crystal & symmetry & theory & cell volume [Å³] & number of formula units Z \\
\hline
Ba$_{3}$VO$_{5}$ & I4/mcm & r²SCAN+U & 628.2 & 4 \\